DFT results

* stannite Cu2ZnGeTe4: HSE E_form -0.31 eV per atom
* Y3Te4 (yttrium telluride) (R-3m, rhombohedral): GGA-PBE E_form -1.36 eV per atom
* TiTaCo6 (P-6m2): SevenNet-l3i5 (machine-learned potential) E_form -0.27 eV per atom
* LiMgN (lithium magnesium nitride) (P4/nmm, tetragonal): r²SCAN+rVV10 E_form -0.71 eV per atom
* Rb2TlSb3 (rubidium thallium antimonide) (R3m, rhombohedral): HSEsol E_form -0.33 eV per atom
* intermetallic AgZnAl (Pnma, orthorhombic): r²SCAN E_form -0.01 eV per atom
* GeSiC2 (P-4m2, tetragonal): LAK E_form 0.05 eV per atom
* Ruddlesden-Popper Sr3Cr2O7: r²SCAN+U E_form -2.73 eV per atom
* Pu3B2 (Amm2): GGA-PBE E_form -0.20 eV per atom
* CsLiHg2Br6 (cesium lithium mercury bromide) (P-1, triclinic): r²SCAN+rVV10 E_form -1.08 eV per atom
* PtSi2As2 (Cc, monoclinic): r²SCAN+rVV10 E_form -0.39 eV per atom
* intermetallic MnNi3Zn4 (P4/mmm, tetragonal): MACE-MPA-0 (machine-learned potential) E_form -0.18 eV per atom